Simulation summary

According to r²SCAN and r²SCAN+rVV10, CsLaZnTe3 in Cmcm has a maximum polar-mode LO frequency ωLO of 194 1/cm.

According to r²SCAN+U and HSE06, Ca2CrRuO6 in P2_1/c has a maximum polar-mode LO frequency ωLO of 772 1/cm.

At the r²SCAN+rVV10 and HSE06 level, C9H11MnN9O2 in C2/c shows a maximum polar-mode LO frequency ωLO of 3275 1/cm.

According to r²SCAN and HSE06, Ba2YOsO6 in Fm-3m has a maximum polar-mode LO frequency ωLO of 724 1/cm.

At the r²SCAN and r²SCAN+rVV10 level, skutterudite Sn3Ir2Te3 in R-3 shows a maximum polar-mode LO frequency ωLO of 236 1/cm.

At the DFT-r2SCAN level, AgScO2 in P6_3/mmc shows a maximum polar-mode LO frequency ωLO of 689 1/cm.

At the r²SCAN and r²SCAN+rVV10 level, AgIn2SbTe2 in Cmc2_1 shows a maximum polar-mode LO frequency ωLO of 195 1/cm.

According to DFT-r2SCAN, AgInF4 in P2_1/c has a maximum polar-mode LO frequency ωLO of 555 1/cm.

At the r²SCAN+U and HSE06 level, Bi3MnO7 in Pm shows a maximum polar-mode LO frequency ωLO of 671 1/cm.

According to DFT-r2SCAN, YBi2O4I in P4/mmm has a maximum polar-mode LO frequency ωLO of 527 1/cm.

According to r²SCAN and r²SCAN+rVV10, BaAu2SiSe3S in P1 has a maximum polar-mode LO frequency ωLO of 498 1/cm.

According to r²SCAN+U and HSE06, MgFeCrO4 in P4122 has a maximum polar-mode LO frequency ωLO of 706 1/cm.

According to r²SCAN+U and HSE06, CaCr2(PO4)2 in P-1 has a maximum polar-mode LO frequency ωLO of 1199 1/cm.

According to DFT-r2SCAN, BiRhSe in P213 has a maximum polar-mode LO frequency ωLO of 227 1/cm.

At the r²SCAN and r²SCAN+rVV10 level, Sr2Mg2Sb3 in C2/m shows a maximum polar-mode LO frequency ωLO of 270 1/cm.

According to r²SCAN and r²SCAN+rVV10, Dy(OH)2Cl in P2_1/m has a maximum polar-mode LO frequency ωLO of 3730 1/cm.